According to r²SCAN+U, Cu₂O(SO₄) (Fddd) has a largest altermagnetic splitting between spin-up and spin-down bands of 0.34 eV, an average altermagnetic (AM) splitting of opposite-spin bands of 0.070 eV and an altermagnetic (AM) stabilisation energy ΔE = min(E_non-AM) − min(E_AM) of 3.9 meV per magnetic atom.